DFT results

When SnTi$_5$ (Cmmm) is calculated with PBEsol, the cell volume (12 atoms) is 206.9 Å³.
When RbFr$_4$Br$_5$ (Immm) is calculated with PBEsol, the unit cell volume is 951.0 Å³, the number of atoms in the cell is 20 and the volume per atom is 47.55 Å³.
We ran PBE on AlB2-type TiB$_2$ (P6/mmm) and found that its unit cell volume (Z = 1) is 25.70 Å³.
We ran r²SCAN+D3(BJ)-ATM on C$_{16}$H$_{12}$Se$_2$ (P2$_1$) and found that its unit cell volume (Z = 2) is 654.8 Å³ and its volume per atom is 10.91 Å³.
We ran r²SCAN+D3(BJ)-ATM+SOC on La$_2$Mg$_3$Ba (P4/mmm) and found that its conventional cell volume is 203.7 Å³, its number of formula units Z is 1 and its volume per atom is 33.95 Å³.
We ran r2SCAN on RaMoO4 (I41/a) and found that its volume of the conventional unit cell (24 atoms) is 429.6 Å³ and its volume per atom is 17.90 Å³.
We ran PET-OMAD-S (machine-learned potential) on SrN$_2$ (I4/mmm) and found that its unit-cell volume (6 atoms) is 88.33 Å³ and its volume per atom is 14.72 Å³.
When TiSc$_2$N$_3$ (Immm) is calculated with r2SCAN, the unit cell volume is 127.5 Å³ and the number of formula units Z is 2.